Computed values

When S on O's site in amorphous TiO2 is calculated with HSE06 (remark: this method failed its lab check; a learned potential made the glass), the standard deviation over sites of the +2/+1 transition level above the valence band edge is 0.18 eV, the standard deviation over sites of the +1/0 transition level above the valence band edge is 0.35 eV, the standard deviation over sites of the 0/-1 transition level above the valence band edge is 0.10 eV and the standard deviation over sites of the +2/0 transition level above the valence band edge is 0.13 eV.